Calculated properties

C14H15NO6 [P-1] by r²SCAN+rVV10 shifted to the HSE06 gap => threshold energy for direct absorption of 1 per micrometer 3.44 eV, computed absorption onset relative to the band gap 0.01 eV, threshold energy for direct absorption of 10 per micrometer 3.47 eV, absorption coefficient at 589 nm from direct transitions 0.00 per μm, maximum theoretical PV efficiency for a 0.5-micrometer-thick absorber (direct absorption only) 1.4 %
InCl2F [Immm] by r²SCAN+rVV10 shifted to the HSE06 gap => threshold energy for direct absorption of 1 per micrometer 5.19 eV, computed absorption onset relative to the band gap 0.42 eV, threshold energy for direct absorption of 10 per micrometer 5.79 eV, absorption coefficient at 589 nm from direct transitions 0.00 per μm, maximum theoretical PV efficiency for a 0.5-micrometer-thick absorber (direct absorption only) 0.0 %
Zn₂OF₂ [Ibam] by r²SCAN shifted to the HSE06 gap => threshold energy for direct absorption of 1 per micrometer 3.51 eV, computed absorption onset relative to the band gap 0.05 eV, threshold energy for direct absorption of 10 per micrometer 5.30 eV, absorption coefficient at 589 nm from direct transitions 0.00 per μm, maximum theoretical PV efficiency for a 0.5-micrometer-thick absorber (direct absorption only) 1.1 %
melilite-type Ba₂MgGe₂O₇ by r²SCAN shifted to the HSE06 gap => threshold energy for direct absorption of 1 per micrometer 5.71 eV, computed absorption onset relative to the band gap 0.19 eV, threshold energy for direct absorption of 10 per micrometer 6.39 eV, absorption coefficient at 589 nm from direct transitions 0.00 per μm, maximum theoretical PV efficiency for a 0.5-micrometer-thick absorber (direct absorption only) 0.0 %